DFT results

When Al4Mg2O18Si5 (Cccm) is measured, the formation enthalpy is -2177.8 kcal/mol, or -3.2565 eV/atom (cordierite, 298 K). Within DFT-r2SCAN, low cordierite Al4Mg2O18Si5 is found to have an E_form of -3.1 eV atom⁻¹.
B3NP2 (space group Imm2, orthorhombic) was studied in DFT-PBEsol, where its E_form equals -0.4 eV atom⁻¹.